First-principles data

At the DFT-r2SCAN level, a S–Zn defect pair (SSi–ZnSi) in diamond cubic elemental silicon (Fd-3m, #227) shows a lowest total energy found for defects 3.85 Å apart minus that of the nearest pair in the 0 charge state of 1.21 eV, a lowest total energy found for defects 4.52 Å apart minus that of the nearest pair in the 0 charge state of 1.47 eV and a lowest total energy found for defects 5.45 Å apart minus that of the nearest pair in the 0 charge state of 1.62 eV.
At the DFT-r2SCAN level, ZnTiSb2O6 (Pm) shows a Bader volume averaged over Zn sites of 10.0 Å3, a Bader volume averaged over Ti sites of 7.6 Å3, a Bader volume averaged over Sb sites of 19.3 Å3 and a Bader volume averaged over O sites of 13.9 Å3.
At the r2SCAN+U level, BiFeO4 (Cmmm, #65) shows a bulk elastic modulus of 177 GPa.
At the r2SCAN+rVV10 level, the CsAu3 (0001) surface (P-62m, #189) shows a surface energy per unit area of 0.38 J m-2.
At the PET-OMat-S (machine-learned potential) level, ZnMg5Se4Te2 (P3m1, #156) shows a C44 of 12.42 GPa, a Poisson's ratio (Voigt–Reuss–Hill average) of 0.341, an isotropic aggregate V_P of 4.059 km/s, a transverse acoustic velocity v_T in polycrystalline form of 1.992 km/s and an elastic Debye temperature θ_D of 217.4 K.
According to DFT-r2SCAN, amorphous cobalt-tantalum (84 at.% Co and 16 at.% Ta) (remark: a learned potential made the glass; some cells are partly ordered) has a specific mass of 10.9 g/cm3.
According to r2SCAN+rVV10 with HSE06 band edges, I on Se's site in RbBSe3 (P21/c) (site 4e at 0.04 0.69 0.86, in the growth that favours it most) has a formation energy (charge +1, Fermi level at VBM) of 1.03 eV, a formation energy (charge 0, Fermi level at VBM) of 1.78 eV and a formation energy (charge -1, Fermi level at VBM) of 3.15 eV.
According to r2SCAN+rVV10, Rb2NiVS4 (Fddd, #70) has an electron effective mass along a of 3.8 m0 and an electron effective mass along [010] of 12 m0.
At the DFT-r2SCAN level, HfNi5Sb (P4/mmm, #123) shows a Bader volume averaged over Hf sites of 12.0 Å3, a Bader volume averaged over Ni sites of 13.1 Å3 and a Bader volume averaged over Sb sites of 20.7 Å3.
At the DFT-HSE06 level, BiZnO3 (R3) shows a calculated E_g of 1.47 eV.
At the r2SCAN+U level, Sr3CoScO6 (R-3c, #167) (absolute temperature 600 K) shows a median phonon mean free path for heat conduction of 9.6 nm, a median v_g (heat carriers) of 3.6 km/s and a thermal-conductivity-weighted median phonon lifetime of 3.1 ps.
According to DFT-r2SCAN, KTP-type potassium germanyl phosphate has a phosphorus 3p occupation number per atom of 1.1, a centre of gravity of the occupied P 3p states with respect to the top of the valence band of -5.48 eV, an oxygen 2p occupation number per atom of 5.1 and a centre of gravity of the occupied O 2p states with respect to the top of the valence band of -2.87 eV.
According to DFT-r2SCAN, Pt2HgPo3 (P-3m1, #164) has a ΔE_f of -0.26 eV per atom.
According to r2SCAN+U, Sr3MnO5 (C2/c) has a volumetric mass density of 5.22 g/cm3 and a decomposition energy ΔE_d (compound minus competing phases) of 33 meV/atom.
According to DFT-r2SCAN, RuB (I41md) has a ΔE_f of -0.28 eV per atom.
According to r2SCAN with HSE06 band edges, S on Zn's site in Zn2SeS (P-4m2) has a zero-phonon line for hole capture in charge state -1 of 1.69 eV, a reorganisation energy λ for hole capture by a centre of charge -1 of 1.07 eV, a photoluminescence peak energy for radiative recombination of a valence-band hole with the defect in charge state -1 of 0.62 eV and an emission FWHM at room temperature for hole capture in charge state -1 of 0.56 eV.
According to r2SCAN+U+rVV10, BiNi2TiO6 (Pbcn) has a volumetric mass density of 7.12 g/cm3 and a decomposition energy ΔE_d (compound minus competing phases) of 90 meV/atom.
At the DFT-r2SCAN level, HfTiSnC (P-6m2, #187) shows a mean atoms-in-molecules (AIM) charge on Hf of 1.60 e, a mean atoms-in-molecules (AIM) charge on Ti of 1.51 e, a mean atoms-in-molecules (AIM) charge on Sn of -0.92 e and a mean atoms-in-molecules (AIM) charge on C of -2.19 e.
According to r2SCAN with HSE06 band edges, a Si antisite on the N site (SiN) in BaSi7N10 (Pc, #7) (Wyckoff position 2a at (0.22, 0.16, 0.34), chemical potentials most favourable to the defect) (remark: further charges may be stable) has a formation energy (charge +3, Fermi level at VBM) of 0.15 eV, a formation energy (charge +2, Fermi level at VBM) of 0.77 eV, a formation energy (charge +1, Fermi level at VBM) of 2.07 eV, a formation energy (charge 0, Fermi level at VBM) of 4.02 eV and a formation energy (charge -1, Fermi level at VBM) of 7.17 eV.
At the r2SCAN with HSE06 band edges level, Mg on Al's site in SrAl2S4 (Fddd) (site 32h at 0.08 0.3 0.25) (remark: further charges may be stable) shows a (+3/+1) transition level above the valence band of 0.10 eV, a (+3/+1) transition level below the conduction band of 4.71 eV, a (0/-1) acceptor level above the valence band of 1.08 eV and a (0/-1) acceptor level below the conduction band of 3.73 eV.
At the r2SCAN+rVV10 with HSE06 band edges level, I4/mmm Sr2TiO4(001) on P4/nmm TmOI(001) (remark: 4f levels left out) shows a VBO (Sr2TiO4 relative to TmOI) of 1.77 eV and a CBO (Sr2TiO4 relative to TmOI) of 1.30 eV.
According to DFT-r2SCAN, Co4Au5In (P4/mmm, #123) (remark: doubtful: it relaxed to a cell whose proportions differ from the given one's by over 8%) has a N(E) within ~0.2 eV of E_F of 0.512 states/eV per atom, a spin polarisation of the electronic states near the Fermi level of -45.80 % and a largest atomic spin magnetic moment of 2.124 μ_B.
According to DFT-r2SCAN, CaSn(BO3)2 (R-3, #148) has a BTE-calculated LTC along the a axis at room temperature using r2SCAN of 12.86 W/m·K, a κ_ph(300 K) parallel to b from the Peierls–Boltzmann equation at the r²SCAN level of 12.86 W/m·K, a c-axis phonon thermal conductivity κ_ph at room temperature (Boltzmann transport equation, r²SCAN meta-GGA) of 6.84 W/m·K, a mean free path above which phonons carry half of the heat at room temperature (Boltzmann transport, r²SCAN) of 48.4 nm, an average lattice thermal conductivity κ_L at room temperature without isotope scattering (Boltzmann transport equation, r2SCAN) of 11.16 W/m·K and a r2SCAN BTE 4ph share of heat-carrying phonon scattering at room temperature of 3.9 %.
According to r2SCAN+rVV10, rhombohedral BiFeO3 (11-20) covered by orthorhombic SrSnO3 (001) has a work of separation (WoS) of 2.91 J m-2, a shortest nearest-neighbour distance across the interface of 1.90 Å and an interface dipole potential of -0.555 eV.